Computed values

1. LaBO3 (Pnma): strained cells' stresses (r2SCAN) longitudinal modulus C_L as entered in AMSET 181 GPa
2. Sn2TeSe (P21/m), temperature: 900, carriers: electrons, doping: 19: strained cells' stresses (r2SCAN+rVV10) longitudinal modulus C_L as entered in AMSET 51 GPa
3. Cd2SeS (R3m): strained cells' stresses (r2SCAN+rVV10) longitudinal modulus C_L as entered in AMSET 78 GPa
4. Rb2Te3 (Pnma): strained cells' stresses (r2SCAN+rVV10) longitudinal modulus C_L as entered in AMSET 27 GPa
5. Rb2SiS3 (C2/m): strained cells' stresses (r2SCAN) longitudinal modulus C_L as entered in AMSET 29 GPa
6. chalcopyrite cadmium silicon arsenide (I-42d): strained cells' stresses (r2SCAN+rVV10) longitudinal modulus C_L as entered in AMSET 117 GPa
7. magnesium telluride (MgTe) (F-43m), temperature: 600, carriers: electrons, doping: 19: strained cells' stresses (r2SCAN+rVV10) longitudinal modulus C_L as entered in AMSET 56 GPa
8. MoTeSe (P-3m1): strained cells' stresses (r2SCAN+rVV10) longitudinal modulus C_L as entered in AMSET 71 GPa
9. In4S3 (Pnnm), temperature: 600, bands: hse06, carriers: holes, doping: 19: strained cells' stresses (r2SCAN) longitudinal modulus C_L as entered in AMSET 53 GPa
10. CuGaSnTe4 (I-4), temperature: 600, bands: hse06, carriers: electrons, doping: 19: strained cells' stresses (r2SCAN) longitudinal modulus C_L as entered in AMSET 58 GPa
11. magnesium bismuthide (Mg3Bi2) (I-42d), temperature: 900, bands: hse06, carriers: holes, doping: 19: strained cells' stresses (r2SCAN) longitudinal modulus C_L as entered in AMSET 60 GPa
12. Ag2InAlTe4 (I-4), temperature: 600, bands: hse06, carriers: holes, doping: 19: strained cells' stresses (r2SCAN) longitudinal modulus C_L as entered in AMSET 65 GPa